1. Sc4C3 (space group I-43d), P_{C}, under the most favorable growth conditions for the defect: r2SCAN with HSE06 band edges (remark: further charges may be stable) formation energy with Fermi level in mid gap 1.50 eV
2. ZnInGaO4 (space group R3m), Li_{In}, under the most favorable growth conditions for the defect: r2SCAN with HSE06 band edges formation energy with Fermi level in mid gap 3.31 eV
3. SiC (space group P3m1), Al_{Si}, Wyckoff position 1b at (1/3, 2/3, 0.2), growth conditions that minimize the defect formation energy: r2SCAN with HSE06 band edges (remark: further charges may be stable) formation energy with Fermi level in mid gap 0.78 eV
4. BaTe (space group P63/mmc), Li_{i}, under the most favorable growth conditions for the defect: r2SCAN+rVV10 with HSE06 band edges formation energy with Fermi level in mid gap 0.19 eV
5. ThOSe (space group P4/nmm), F on Se's site, in the growth that favours it most: r2SCAN with HSE06 band edges formation energy with Fermi level in mid gap -0.60 eV
6. B-Ta2O5, In_{Ta}, under the most favorable growth conditions for the defect: r2SCAN with HSE06 band edges (remark: further charges may be stable) formation energy with Fermi level in mid gap 1.59 eV
7. alpha-NaFeO2-type SrHfN2, Al_{Hf}, under the most favorable growth conditions for the defect: r2SCAN with HSE06 band edges formation energy with Fermi level in mid gap 3.06 eV
8. BiSiSe3 (space group R-3), I_{Se}, under the most favorable growth conditions for the defect: r2SCAN+rVV10 with HSE06 band edges (remark: further charges may be stable) formation energy with Fermi level in mid gap 1.15 eV
9. wurtzite AlSb (space group P63mc), Mg on Al's site, in the growth that favours it most: r2SCAN+rVV10 with HSE06 band edges formation energy with Fermi level in mid gap 0.12 eV
10. Mg3HgS4 (space group Pmn21), Al_{Mg}, 2a (0, 0.17, 0), allowed μ_i giving the lowest defect ΔH_f: r2SCAN with HSE06 band edges (remark: further charges may be stable) formation energy with Fermi level in mid gap -0.26 eV
11. C16H12N2O8 (space group P-1), S on O's site, site 2i at 0.25 0.5 0.7, in equilibrium with the phases into which the crystal would decompose: r2SCAN+rVV10 with HSE06 band edges formation energy with Fermi level in mid gap -0.04 eV
12. MgZnS2 (space group P-4m2), N on S's site, in the growth that favours it most: r2SCAN with HSE06 band edges formation energy with Fermi level in mid gap 1.81 eV
13. TlHgGaF6 (space group P312), Tl_{Hg}, under the most favorable growth conditions for the defect: r2SCAN with HSE06 band edges formation energy with Fermi level in mid gap 0.30 eV
14. Ag2GaAlO4 (space group P-3m1), Sr_{Ag}, equilibrated with the crystal's decomposition phases: r2SCAN with HSE06 band edges formation energy with Fermi level in mid gap 3.99 eV
15. Pt2SnS6 (space group C2/m), Pt_{Sn}, under the most favorable growth conditions for the defect: r2SCAN+rVV10 with HSE06 band edges formation energy with Fermi level in mid gap 0.06 eV
16. ZnSc2O4 (space group Fd-3m), Zr_{Sc}, under the most favorable growth conditions for the defect: r2SCAN with HSE06 band edges (remark: further charges may be stable) formation energy with Fermi level in mid gap -0.49 eV
17. PtGeSe (space group Pca21), V_{Ge}, under the most favorable growth conditions for the defect: r2SCAN with HSE06 band edges formation energy with Fermi level in mid gap 1.34 eV
18. HfZrO4 (space group Cmmm), Si_{Zr}, under the most favorable growth conditions for the defect: r2SCAN with HSE06 band edges (remark: further charges may be stable) formation energy with Fermi level in mid gap 2.43 eV
19. Sr3AlSb3 (space group Cmce), Co_{Al}, under the most favorable growth conditions for the defect: r2SCAN+rVV10 with HSE06 band edges formation energy with Fermi level in mid gap 1.29 eV
20. Sr2GaNbO6 (space group I4/m), Si on Ga's site, in the growth that favours it most: r2SCAN with HSE06 band edges (remark: further charges may be stable) formation energy with Fermi level in mid gap -0.06 eV
21. w-BN, Si_{B}, under the most favorable growth conditions for the defect: r2SCAN with HSE06 band edges formation energy with Fermi level in mid gap 2.99 eV
22. K5AuP2 (space group P63/mmc), V_{Au}, under the most favorable growth conditions for the defect: r2SCAN+rVV10 with HSE06 band edges formation energy with Fermi level in mid gap 0.90 eV
23. zinc-blende InAs (space group F-43m), Be on In's site, in the growth that favours it most: r2SCAN+rVV10 with HSE06 band edges formation energy with Fermi level in mid gap 0.57 eV
24. Lu3B5O12 (space group Pmna), H_{i}, under the most favorable growth conditions for the defect: r2SCAN with HSE06 band edges formation energy with Fermi level in mid gap 1.17 eV
25. FeSbS (space group P21/c), F_{S}, under the most favorable growth conditions for the defect: r2SCAN with HSE06 band edges (remark: further charges may be stable) formation energy with Fermi level in mid gap 2.17 eV
26. wadsleyite (Mg2SiO4), Mg_{Si}, under the most favorable growth conditions for the defect: r2SCAN with HSE06 band edges (remark: further charges may be stable) formation energy with Fermi level in mid gap 1.29 eV
27. MgCd2ZnSe4 (space group I-4), Pr_{Cd}, 2c site (0, 0.5, 0.25), most favorable growth conditions for this defect: r2SCAN+rVV10 with HSE06 band edges (remark: further charges may be stable) formation energy with Fermi level in mid gap 0.86 eV
28. In3AlAs4 (space group P-43m), As_{Al}, under the most favorable growth conditions for the defect: r2SCAN+rVV10 with HSE06 band edges formation energy with Fermi level in mid gap 1.26 eV
29. cubic Lu2O3, Ce_{Lu}, 8a (0, 0, 0), allowed μ_i giving the lowest defect ΔH_f: r2SCAN with HSE06 band edges formation energy with Fermi level in mid gap -0.34 eV
30. Mg3HgTe4 (space group P-43m), Te_{i}, under the most favorable growth conditions for the defect: r2SCAN+rVV10 with HSE06 band edges formation energy with Fermi level in mid gap 1.69 eV
31. B1 SrTe, Sb_{Te}, under the most favorable growth conditions for the defect: r2SCAN+rVV10 with HSE06 band edges formation energy with Fermi level in mid gap 0.62 eV
32. Cs3Pr2PmS6 (space group C2/m), Cs_{Pr}, under the most favorable growth conditions for the defect: r2SCAN+rVV10 with HSE06 band edges (remark: further charges may be stable) formation energy with Fermi level in mid gap 1.77 eV